We ran r2SCAN+U on triclinic CuMoF6 [P-1, No. 2] and found that its elastic constant C45 is -12.7 GPa, its elastic constant C46 is -7.0 GPa and its elastic constant C56 is 18.4 GPa.
We ran HSE06 on trigonal KNaPuCl6 [P-31c, No. 163] and found that its calculated E_g^dir is 2.91 eV.
We ran HSE06 on orthorhombic CuNiSnSe4 [Imma, No. 74] and found that its calculated band gap is 0.00 eV.
When tetragonal HfMnSb [P4/nmm, No. 129] is calculated with r2SCAN+rVV10, the N(E) within ~0.2 eV of E_F is 0.458 states/eV per atom.